compound, symmetry, case, method, remark, result
Sc2Hf5Zr5, C2/m, -, r²SCAN, -, mean Bader charge on scandium atoms 1.20 e; mean Bader charge on hafnium atoms -0.48 e; mean Bader charge on zirconium atoms 0.00 e
CsDyMgCl6, P312, -, r2SCAN+rVV10, 4f levels left out, ΔE_hull 43 meV/atom; mass density 2.99 g/cm³
SrCaSn, Pnma, -, r²SCAN, -, Pugh ratio (K/G) 1.49; speed of longitudinal sound waves 3.96 km s⁻¹; sound velocity v_T (shear mode) 2.36 km s⁻¹; average speed of sound 2.61 km s⁻¹; Debye temperature 238 K; minimum lattice contribution to the thermal conductivity 0.45 W/mK
Ta3Ir5, Cmmm, -, r²SCAN, -, plasma energy 3.87 eV; Fermi-surface rms average of v_F 4.13 ×10⁵ m/s; ρλ 15.9 ×10⁻¹⁶ Ω m²; smallest principal plasma frequency 3.81 eV; largest intraband plasma frequency 3.95 eV; ρλ product along the best axis 15.3 ×10⁻¹⁶ Ω m²
ordered ScI1.5Br0.5, C2/m, -, r2SCAN+rVV10, -, in-plane hole mass 1.6 m0; hole DOS mass m_dh 3.4 m0; effective DOS N_v (T = 300 K) 1.6e+20 per cm³; VB1–VB2 splitting in the spin channel of the VBM 0.01 eV; ΔE to VB top of opposite spin 0.18 eV
NaYP2Se6, P-1, -, r2SCAN+rVV10, -, ΔE_hull 0.0 meV/atom; atomization energy per atom 3.78 eV per atom; mass density 4.30 g/cm³
Sc4GeN3 (20-21), P6_3/mmc, -, r²SCAN, -, γ_surf 1.83 J/m^2
Na13Pb2 (0 2 3), P-1, -, r²SCAN, -, E_vac − E_F 3.00 eV
Hf8C3N2, C2/m, -, r²SCAN, -, electronic density of states at the Fermi level N(E_F) 0.37 per eV per atom
Lu5GaS9, P-1, "antisite gallium on the sulfur sublattice, site multiplicity 2, Wyckoff letter i, coordinates 0.35, 0.68, 0.28", r2SCAN with HSE06 band edges, -, full width at half maximum of the emission band at 300 K for electron capture at charge +2 0.41 eV
HfZrAg, I4mm, -, r²SCAN, -, Hf–Ag nearest-neighbor distance 2.97 Å; Zr–Ag nearest-neighbor distance 3.06 Å
ordered Sr0.25Ca0.75O, Pm-3m, -, "PBEsol, with the gap widened to HSE06's", -, electronic dielectric constant with a scissor shift to the HSE06 band gap 3.4; static dielectric constant with the band gap corrected to the HSE06 value 22.9